First-principles data

ScIn₂Cl₅ in Pnma, #62 | r2SCAN+rVV10 | ρ_calc: 3.44 g cm⁻³ | decomposition energy ΔE_d (compound minus competing phases): 11 meV/atom | cohesive energy of the solid: 3.74 eV/atom
MnVTe3 in P21/m | r2SCAN+rVV10 | ρ_calc: 6.42 g cm⁻³ | decomposition energy ΔE_d (compound minus competing phases): 39 meV/atom | cohesive energy of the solid: 3.70 eV/atom | DOS at E_F: 0.37 per eV per atom
CaY₃O₂N₂ in R3̄m, #166 | DFT (r2SCAN) | ρ_calc: 5.35 g cm⁻³ | decomposition energy ΔE_d (compound minus competing phases): 5 meV/atom | cohesive energy of the solid: 6.32 eV/atom | DOS at E_F: 0.13 per eV per atom
Hf2MoHg in Fm-3m | DFT (r2SCAN) | ρ_calc: 14.01 g cm⁻³ | decomposition energy ΔE_d (compound minus competing phases): 144 meV/atom | cohesive energy of the solid: 4.75 eV/atom | DOS at E_F: 0.62 per eV per atom
AuScS₂ in R3̄m, #166 | r2SCAN+rVV10 | ρ_calc: 5.69 g cm⁻³ | cohesive energy of the solid: 4.91 eV/atom
CaCuF₅ in C2/c, #15 | DFT (r2SCAN) | ρ_calc: 3.42 g cm⁻³
Al₃B₂ in C2/m, #12 | DFT (r2SCAN) | ρ_calc: 2.66 g cm⁻³ | decomposition energy ΔE_d (compound minus competing phases): 36 meV/atom | cohesive energy of the solid: 4.63 eV/atom | DOS at E_F: 0.08 per eV per atom
CsKTe₂ in P6̄2m, #189 | r2SCAN+rVV10 | ρ_calc: 3.69 g cm⁻³ | decomposition energy ΔE_d (compound minus competing phases): 54 meV/atom | cohesive energy of the solid: 2.68 eV/atom
Ti₁₁CrAl₄ in Amm2, #38 | DFT (r2SCAN) | ρ_calc: 4.31 g cm⁻³ | cohesive energy of the solid: 4.60 eV/atom | DOS at E_F: 0.545 per eV per atom
ZnAl3GeN5 in C2221 | DFT (r2SCAN) | ρ_calc: 4.46 g cm⁻³ | cohesive energy of the solid: 5.09 eV/atom
amorphous (ZnO)₀.₈₈₃(Ga₂O₃)₀.₀₇₃(In₂O₃)₀.₀₄₅ | r2SCAN+rVV10 (remark: a learned potential made the glass) | density d: 5.56 g cm⁻³
amorphous Si51Al34La15 oxynitride with 39% N | r2SCAN+rVV10 (remark: a learned potential made the glass) | density d: 3.63 g cm⁻³
Be₁₃C₅N₂ in P3̄m1, #164 | DFT (r2SCAN) | ρ_calc: 2.42 g cm⁻³ | cohesive energy of the solid: 5.32 eV/atom
Sr₃TaF₁₁ in Fmmm, #69 | r2SCAN+rVV10 | ρ_calc: 5.20 g cm⁻³ | decomposition energy ΔE_d (compound minus competing phases): 32 meV/atom | cohesive energy of the solid: 5.57 eV/atom
Cd₃ZnO₄ in Pmn2₁, #31 | DFT (r2SCAN) | ρ_calc: 6.44 g cm⁻³ | decomposition energy ΔE_d (compound minus competing phases): 60 meV/atom | cohesive energy of the solid: 3.28 eV/atom
AuTaBr₆ in R3̄, #148 | DFT (r2SCAN) | ρ_calc: 6.142 g cm⁻³ | average nearest-neighbour interatomic distance: 2.565 angstrom | length of lattice vector a: 6.636 angstrom | cell length c: 18.23 angstrom | mean radius of the first coordination shell around the bromine site: 2.527 angstrom
Sc₇HfIr₁₆Al₈ in Fm3̄m, #225 | DFT (r2SCAN) | ρ_calc: 13.10 g cm⁻³ | decomposition energy ΔE_d (compound minus competing phases): 7 meV/atom | cohesive energy of the solid: 6.62 eV/atom | DOS at E_F: 0.20 per eV per atom
NaTlTe₂ in I4̄2d, #122 | r2SCAN+rVV10 | ρ_calc: 5.17 g cm⁻³ | decomposition energy ΔE_d (compound minus competing phases): 103 meV/atom | cohesive energy of the solid: 2.59 eV/atom
Cu₃SbTe₄ in I4̄2m, #121 | DFT (r2SCAN) | ρ_calc: 6.13 g cm⁻³ | decomposition energy ΔE_d (compound minus competing phases): 11 meV/atom | cohesive energy of the solid: 3.00 eV/atom | DOS at E_F: 0.26 per eV per atom
AgCuB₂Se₄ in P222₁, #17 | DFT (r2SCAN) | ρ_calc: 5.84 g cm⁻³ | decomposition energy ΔE_d (compound minus competing phases): 78 meV/atom | cohesive energy of the solid: 3.78 eV/atom
Ta₂V₃Mn in R3̄m, #166 | DFT (r2SCAN) | ρ_calc: 10.94 g cm⁻³ | average nearest-neighbour interatomic distance: 2.594 angstrom | length of lattice vector a: 5.017 angstrom | cell length c: 11.90 angstrom | average distance from the Ta site to its 16 nearest neighbors: 2.943 angstrom
Ni₁₁Ge₂Se₄ in P4mm, #99 | r2SCAN+rVV10 | ρ_calc: 7.96 g cm⁻³ | decomposition energy ΔE_d (compound minus competing phases): 24 meV/atom | cohesive energy of the solid: 4.58 eV/atom | DOS at E_F: 0.45 per eV per atom
Ba₄Sn₁₁OsO₁₆ in P1, #1 | DFT (r2SCAN) | ρ_calc: 6.09 g cm⁻³ | decomposition energy ΔE_d (compound minus competing phases): 192 meV/atom | cohesive energy of the solid: 4.76 eV/atom
Ti2NbHgB4 in P-6m2 | DFT (PBEsol) | ρ_calc: 8.02 g cm⁻³ | decomposition energy ΔE_d (compound minus competing phases): 59 meV/atom | DOS at E_F: 0.35 per eV per atom